First-principles data

1. Al6Zn2Sc3Ge in Pmmm: r2SCAN meta-GGA r2SCAN resistivity of a square wire of width 8 nm at 300 K 28.4 μΩ cm
2. GaBe2Ta3C in Fd-3m: r2SCAN meta-GGA r2SCAN resistivity of a square wire of width 8 nm at 300 K 183.5 μΩ cm